According to r2SCAN, CrFeP2 in Pmc21, no. 26 has an elastic stiffness constant C44 of 146 GPa, an elastic stiffness constant C55 of 151 GPa and an elastic stiffness constant C66 of 134 GPa.

At the r2SCAN level, Ba6Cu11F34 in P-1, no. 2 shows an elastic stiffness constant C45 of 0.7 GPa, an elastic stiffness constant C46 of -0.2 GPa and an elastic stiffness constant C56 of 2.5 GPa.

At the r2SCAN+rVV10 level, C11H18CdO10 in P-1, no. 2 shows an elastic stiffness constant C11 of 28.0 GPa, an elastic stiffness constant C12 of 19.3 GPa, an elastic stiffness constant C13 of 24.2 GPa, an elastic stiffness constant C22 of 38.6 GPa, an elastic stiffness constant C23 of 18.6 GPa and an elastic stiffness constant C33 of 51.2 GPa.

At the r2SCAN level, Sc6Ge2SbSe3 in C2/m, no. 12 shows an elastic stiffness constant C46 of -8.2 GPa.

According to r2SCAN+rVV10, BaSn6Bi2 in C2/m has an elastic stiffness constant C44 of 14.1 GPa, an elastic stiffness constant C55 of 13.7 GPa, an elastic stiffness constant C66 of 18.7 GPa, an elastic stiffness constant C15 of 12.2 GPa, an elastic stiffness constant C25 of 3.2 GPa and an elastic stiffness constant C35 of -4.5 GPa.

According to r2SCAN+U, Ni(NO3)3 in Ima2, no. 46 has an elastic stiffness constant C44 of 19.1 GPa, an elastic stiffness constant C55 of 3.7 GPa and an elastic stiffness constant C66 of 6.3 GPa.

According to r2SCAN, NiIn5 in Pmma, no. 51 has an elastic stiffness constant C11 of 96.2 GPa, an elastic stiffness constant C12 of 39.5 GPa, an elastic stiffness constant C13 of 49.0 GPa, an elastic stiffness constant C22 of 87.0 GPa, an elastic stiffness constant C23 of 43.7 GPa and an elastic stiffness constant C33 of 95.7 GPa.

At the r2SCAN+U level, MgCoO(PO4) in P-1, no. 2 shows an elastic stiffness constant C11 of 243 GPa, an elastic stiffness constant C12 of 85.3 GPa, an elastic stiffness constant C13 of 83.8 GPa, an elastic stiffness constant C22 of 188 GPa, an elastic stiffness constant C23 of 91.5 GPa and an elastic stiffness constant C33 of 234 GPa.

According to r2SCAN, Ga2SnO4 in Ama2, no. 40 has an elastic stiffness constant C11 of 110 GPa, an elastic stiffness constant C12 of 37.0 GPa, an elastic stiffness constant C13 of 36.1 GPa, an elastic stiffness constant C22 of 89.8 GPa, an elastic stiffness constant C23 of 30.8 GPa and an elastic stiffness constant C33 of 146 GPa.

At the r2SCAN level, Ti3Cu2Zn3 in Immm, no. 71 shows an elastic stiffness constant C11 of 173 GPa, an elastic stiffness constant C12 of 90.2 GPa, an elastic stiffness constant C13 of 113 GPa, an elastic stiffness constant C22 of 179 GPa, an elastic stiffness constant C23 of 96.8 GPa and an elastic stiffness constant C33 of 170 GPa.

At the r2SCAN level, NaNdP4O12 in P21/c, no. 14 shows an elastic stiffness constant C11 of 119 GPa, an elastic stiffness constant C12 of 27.3 GPa, an elastic stiffness constant C13 of 30.8 GPa, an elastic stiffness constant C22 of 100 GPa, an elastic stiffness constant C23 of 12.1 GPa and an elastic stiffness constant C33 of 101 GPa.

According to r2SCAN+rVV10, C14H8Cl4K2O5 in C2/c, no. 15 has an elastic stiffness constant C11 of 38.6 GPa, an elastic stiffness constant C12 of 16.8 GPa, an elastic stiffness constant C13 of 12.1 GPa, an elastic stiffness constant C22 of 16.5 GPa, an elastic stiffness constant C23 of 17.0 GPa and an elastic stiffness constant C33 of 29.1 GPa.